Computed values

## BiZn2SbO6 (R3, no. 146)
r2SCAN results
S_vib at 50 K: 25 J/(mol K)
S_vib at 100 K: 73 J/(mol K)
S_vib at 200 K: 162 J/(mol K)
S_vib at 298 K: 234 J/(mol K)
S_vib at 600 K: 388 J/(mol K)
S_vib at 1000 K: 510 J/(mol K)

## A15 V3Ga (Pm-3n)
PBEsol+DMFT results
Sommerfeld coefficient: 31.708 mJ/(mol K²)
experimental value: Sommerfeld coefficient = 96.8 mJ/(mol K²)

## La2Cu4GaSi3 (P-4m2)
r2SCAN results
ΔE_hull: 26 meV/atom
E_coh: 4.59 eV atom⁻¹
Fermi-level density of states: 0.35 per eV per atom
unenhanced Sommerfeld coefficient γ: 8.3 mJ/(mol K²)
crystal density: 6.59 g cm⁻³

## HfSn2GeO8 (Cmmm, no. 65)
r2SCAN results
lowest optical phonon frequency at Γ (imaginary shown as negative): 99.58 1/cm
average linear thermal expansion coefficient at room temperature: 3.269 ppm/°C
Gruneisen gamma at room temperature: 0.807
Cp(300 K): 220.9 J/(mol K)
298.15 K entropy: 206.5 J/(mol K)

## Cu2AgAu4 (Pbam, no. 55)
r2SCAN results
ΔE_hull: 78 meV/atom
E_coh: 3.46 eV atom⁻¹
Fermi-level density of states: 0.30 per eV per atom
unenhanced Sommerfeld coefficient γ: 4.90 mJ/(mol K²)
crystal density: 14.62 g cm⁻³
DFT+SOC formation energy: 0.015 eV atom⁻¹

## Mg4B6O12S (I-43m, no. 217)
r2SCAN results
molar heat capacity at constant volume at 50 K: 21 J/(mol K)
molar heat capacity at constant volume at 100 K: 87 J/(mol K)
molar heat capacity at constant volume at 200 K: 216 J/(mol K)
molar heat capacity at constant volume at 298 K: 317 J/(mol K)
molar heat capacity at constant volume at 600 K: 474 J/(mol K)
molar heat capacity at constant volume at 1000 K: 531 J/(mol K)

## Sc4Co3Al16 (P4/mmm)
r2SCAN, harmonic results
vibrational contribution to the entropy at 298 K using the r²SCAN functional: 522 J/(mol K)
maximum Γ-point phonon frequency ω_max (r²SCAN, no non-analytic term correction): 416 1/cm
phonon ω_min (r2SCAN, negative if imaginary, else 0): 0 1/cm
r2SCAN frequency of the lowest optical mode at Γ (negative values denote imaginary frequencies): 108 1/cm
mean vibrational frequency from the r²SCAN functional: 258 1/cm
vibrational zero-point energy at the r²SCAN level: 47.9 meV/atom

## CuCr3(PO4)4 (Pm)
r2SCAN+U results
molar heat capacity at constant volume at 50 K: 31 J/(mol K)
molar heat capacity at constant volume at 100 K: 125 J/(mol K)
molar heat capacity at constant volume at 200 K: 283 J/(mol K)
molar heat capacity at constant volume at 298 K: 384 J/(mol K)
molar heat capacity at constant volume at 600 K: 518 J/(mol K)
molar heat capacity at constant volume at 1000 K: 566 J/(mol K)

## BiCrAsO6 (C2, no. 5)
r2SCAN+U results
molar heat capacity at constant volume at 50 K: 27.9 J/(mol K)
molar heat capacity at constant volume at 100 K: 63.9 J/(mol K)
molar heat capacity at constant volume at 200 K: 126.0 J/(mol K)
molar heat capacity at constant volume at 298 K: 164.7 J/(mol K)
molar heat capacity at constant volume at 600 K: 206.1 J/(mol K)
molar heat capacity at constant volume at 1000 K: 216.9 J/(mol K)

## SrGe2O5 (Cmce)
r2SCAN results
S_vib at 50 K: 9.6 J/(mol K)
S_vib at 100 K: 37.6 J/(mol K)
S_vib at 200 K: 96.8 J/(mol K)
S_vib at 298 K: 149.6 J/(mol K)
S_vib at 600 K: 266.4 J/(mol K)
S_vib at 1000 K: 362.4 J/(mol K)

## Zr2Nb2C3 (R-3m, no. 166), double counting: fixed, bands: pbesol, kelvin: 600
PBEsol+DMFT at 600 K with a fixed double counting results
DMFT magnetic-ion character of the band-edge states (lesser of the two edge values, 0 if there is no gap or a broad band defines it): 0.00 %
electronic heat capacity coefficient by DMFT: 4.55 mJ/(mol K²)

## amorphous W55B40Ta5
r2SCAN results
remark: a learned potential made the glass
DOS(EF): 0.39 per eV per atom
unrenormalised electronic heat capacity coefficient: 1.12 ×10⁻⁴ k_B/K per atom